Compound; Symmetry; Functional; Result
trigonal Cd₂BiAsTe₆; P31m; PET-OMat-S (machine-learned potential); "unit cell volume 326.2 Å³; number of formula units Z 1; volume per atom 32.62 Å³"
monoclinic AgMgF₄ (silver magnesium fluoride); P2/m; r2SCAN; "unit cell volume 78.72 Å³; number of atoms in the cell 6; volume per atom 13.12 Å³"
MnNi5; Cmmm; SOGGA; "unit cell volume 126.8 Å³; number of formula units Z 2"
rhombohedral Ta-Nb-Co-Al compound TaNb₂Co₈Al; R3m; PBEsol; unit cell volume (hexagonal axes, Z = 3) 431.0 Å³